Simulation summary

Within r²SCAN+rVV10 with HSE06 band edges, the I-4 Ni3P(101)/P-31m CaSb2O6(11-20) interface (remark: this method failed a lab check: a barrier's change between two metals on one substrate) is found to have an electron barrier of 1.33 eV and a hole barrier of 3.48 eV. MoNbSe4 [Cmm2] was studied in SCAN+rVV10, where its formation energy equals -0.8 eV/atom. The (111) surface of BiYO4 [P2/c] (terminated by half a layer of O over O, half a layer of O and O) was studied in r2SCAN, where its filled surface states above valence top equals 1.10 eV and its tensile surface stress averaged over directions equals -0.2 N/m. Within r²SCAN+U, V2MgO4 [Pbcm] is found to have a distance to the next valence band of its spin of 0.00 eV. Interstitial Au in AuInS [P21/c] (in the growth that favours it most) was studied in r²SCAN with HSE06 band edges (remark: further charges may be stable), where its formation energy with Fermi level in mid gap equals 1.05 eV. Within r2SCAN, the 119Sn Mössbauer spectrum of Sn3GaRh4Sr2 [P-4m2] is found to have a mean isomer shift against CaSnO3 or SnO2 of 1.73 mm/s. Within r²SCAN+rVV10, Na5CsTe3 [Cmcm] is found to have a nearest neighbours (Na–Te) of 3.04 Å, a nearest neighbours (Na–Na) of 3.17 Å and a nearest neighbours (Cs–Te) of 3.94 Å. RhAsS4 [C2/m] was studied in HSE06+SOC, where its undoped Seebeck coefficient (best conducting, 900 K) equals -156 μV/K, its undoped Seebeck coefficient (second, 900 K) equals 483 μV/K and its undoped Seebeck coefficient (third, 900 K) equals 67 μV/K. Within PBEsol, B3N2P [I-4m2] (at 9 GPa) is found to have a computed band gap of 1.0 eV. Within r²SCAN+U, BaNpO3 [Pnma] is found to have a field gradient Vzz (Ba) of -8.12 ×10²¹ V/m², a field gradient's asymmetry (Ba) of 0.04, a quadrupole coupling size (Ba) of 46.3 MHz and a highest NQR line (Ba) of 23.2 MHz. Cu2CdMnS4 [I-42m] was studied in r2SCAN, where its plasma frequency equals 2.18 eV, its rms Fermi velocity equals 3.20 ×10⁵ m/s, its resistivity times mean free path equals 37.8 ×10⁻¹⁶ Ω m², its lowest plasma frequency equals 2.04 eV, its highest plasma frequency equals 2.45 eV and its resistivity times mean free path along best axis equals 31.4 ×10⁻¹⁶ Ω m². NdPdZn [P-62m] was studied in r2SCAN, where its reflectance (450 nm) equals 48 %, its reflectance (550 nm) equals 55 %, its reflectance (633 nm) equals 55 % and its reflectance (650 nm) equals 57 %. Within r²SCAN+rVV10, Pu2MgCl6 [C2/m] is found to have a nearest neighbours (Mg–Cl) of 2.52 Å and a nearest neighbours (Pu–Cl) of 2.79 Å. Within PBEsol+DMFT at 600 K with a fixed double counting, MAB phase Mn2AlB2 [Cmmm] (double counting: fixed, kelvin: 600) is found to have a magnetic ions' share of the states at the poorer edge of the gap by DMFT, taken as 0 if there is no gap or a wide band sets it of 0.00 %. lead(IV) sulfide [I4/mcm] ([100] axis strained uniaxially by +1.2%) was studied in PBEsol, where its computed band gap equals 0.0 eV. Within r²SCAN+rVV10, Ba20CsO20 [Fmmm] is found to have a magnetic moment of 0.0 μB/atom. The (0001) surface of AlCrV [P3m1] was studied in r2SCAN, where its surface energy equals 2.1 J/m2. Sn3Au3PdIn2 [P3m1] was studied in rev-vdW-DF2, where its density of states within about 0.2 eV of the Fermi level equals 0.354 states/eV per atom. Within r2SCAN, RuYAsO [P4/nmm] is found to have a field gradient Vzz (Y) of 6.30 ×10²¹ V/m², a field gradient's asymmetry (Y) of 0.00, a field gradient Vzz (Ru) of 4.80 ×10²¹ V/m², a field gradient's asymmetry (Ru) of 0.00, a quadrupole coupling size (Ru) of 53.4 MHz and a highest NQR line (Ru) of 16.0 MHz. Zn2Pd9Mg [P4/mmm] was studied in r2SCAN, where its permittivity at 633 nm (ε1) equals -7.2 and its permittivity at 633 nm (ε2) equals 17. TaMn6O12 [R-3] was studied in r²SCAN+U, where its states at the Fermi level per eV per atom of its element (Mn 3d) equals 0.22, its states at the Fermi level per eV per atom of its element (Ta 5d) equals 0.019 and its states at the Fermi level per eV per atom of its element (O 2p) equals 0.18. Al3GaAg4La2 [P-4m2] was studied in r2SCAN, where its mean Bader basin volume (La) equals 23.5 Å³, its mean Bader basin volume (Ag) equals 26.6 Å³, its mean Bader basin volume (Ga) equals 18.9 Å³ and its mean Bader basin volume (Al) equals 13.7 Å³. Within r2SCAN, Mn4CaP12 [Im-3] is found to have a states at the Fermi level of 0.29 per eV per atom. Within r2SCAN, La2Pt [Pnnm] is found to have a volume of 34 Å³/atom.